{"formula": "monoclinic Ba2O6PrW", "sg": "C2/m, No. 12", "xc": "r²SCAN+U shifted to the HSE06 gap", "refractive index for 589 nm light polarised at an angle of 25° to the a-axis": 2.24, "index of refraction at 589 nm along a principal axis tilted 43° from b": 2.36, "refractive index at 589 nm at 44° to the c axis": 2.39}
{"formula": "monoclinic Ca2IrLi2O6", "sg": "C2/m, No. 12", "xc": "r²SCAN shifted to the HSE06 gap", "refractive index n for 589 nm light polarised normal to (001)": 2.24, "index of refraction along a at a wavelength of 589 nm": 2.31, "nb(589 nm)": 2.49}
{"formula": "orthorhombic Al4InSe7", "sg": "Pmn2_1, No. 31", "xc": "r²SCAN+rVV10 shifted to the HSE06 gap", "index of refraction along a at a wavelength of 589 nm": 2.80, "nb(589 nm)": 2.57, "index of refraction for c-polarized light (589 nm)": 2.63}
{"formula": "monoclinic AsI", "sg": "C2/m, No. 12", "xc": "r²SCAN+rVV10 shifted to the HSE06 gap", "refractive index at 589 nm at 7° to the c axis": 3.21, "principal refractive index at 589 nm (axis close to the bc-plane normal)": 3.79, "nb(589 nm)": 4.68}
{"formula": "orthorhombic Bi24O41V2", "sg": "P222, No. 16", "xc": "r²SCAN shifted to the HSE06 gap with spin–orbit coupling", "index of refraction along a at a wavelength of 589 nm": 2.51, "nb(589 nm)": 2.57, "index of refraction for c-polarized light (589 nm)": 2.48}
{"formula": "trigonal HfW2O8 (hafnium tungstate)", "sg": "P-3m1, No. 164", "xc": "r²SCAN+rVV10 shifted to the HSE06 gap", "refractive index at 589 nm (E ⊥ c)": 1.97, "index of refraction for c-polarized light (589 nm)": 2.01}
{"formula": "C22H18CoN2O10", "sg": "P-1", "xc": "r²SCAN+rVV10 shifted to the HSE06 gap", "refractive index for 589 nm light polarised at an angle of 15° to the a-axis": 1.60, "refractive index at 589 nm at 52° to the c axis": 1.89, "index of refraction at 589 nm along a principal axis tilted 35° from b": 2.18}
{"formula": "C34H35N3O2", "sg": "P1", "xc": "r²SCAN+rVV10 shifted to the HSE06 gap", "index of refraction at 589 nm along a principal axis tilted 27° from b": 1.64, "refractive index for 589 nm light polarised at an angle of 12° to the a-axis": 1.82, "refractive index at 589 nm at 39° to the c axis": 2.03}
{"formula": "Fr2GaAlSe4", "sg": "C2", "xc": "r²SCAN+rVV10 shifted to the HSE06 gap", "refractive index along a* (λ = 589 nm)": 2.13, "nb(589 nm)": 2.14, "index of refraction for c-polarized light (589 nm)": 2.24}
{"formula": "monoclinic BiClF3Rb", "sg": "C2/m, No. 12", "xc": "r²SCAN shifted to the HSE06 gap with spin–orbit coupling", "refractive index at 589 nm at 19° to the c axis": 1.68, "nb(589 nm)": 1.70, "refractive index for 589 nm light polarised at an angle of 33° to the a-axis": 1.76}
{"formula": "orthorhombic AuBiNa2", "sg": "Cmcm, No. 63", "xc": "r²SCAN+rVV10 shifted to the HSE06 gap", "index of refraction along a at a wavelength of 589 nm": 3.82, "nb(589 nm)": 3.73, "index of refraction for c-polarized light (589 nm)": 2.69}
{"formula": "C12H18Cl2N2O2", "sg": "P-1", "xc": "r²SCAN+rVV10 shifted to the HSE06 gap", "index of refraction at 589 nm along a principal axis tilted 33° from b": 1.56, "refractive index at 589 nm at 18° to the c axis": 1.84, "refractive index for 589 nm light polarised at an angle of 40° to the a-axis": 1.86}